formula & space group & system & method & phonon-limited resistivity at 300 K in r2SCAN, with any correction for spin-orbit coupling [μΩ cm] & mean free path of electrons at 300 K in r2SCAN, with any correction for spin-orbit coupling [nm] \\
\hline
CoNi3Si8 & C2/m & spin-orbit: if heavy & phonons alone in r2SCAN, at 300 K & 6.73 & 36.9 \\
Ni$_{3}$Ge & P6$_{3}$/mmc, hexagonal & spin-orbit: if heavy & phonons alone in r2SCAN, at 300 K & 13.03 & 10.1 \\
tetrapalladium sulfide (Pd$_{4}$S) & P$\bar{4}$2$_{1}$c, tetragonal & spin-orbit: if heavy & phonons alone in r2SCAN, at 300 K & 60.68 & 3.7 \\
Ti$_{3}$GeO & Cmcm, orthorhombic & spin-orbit: if heavy & phonons alone in r2SCAN, at 300 K & 47.56 & 4.7 \\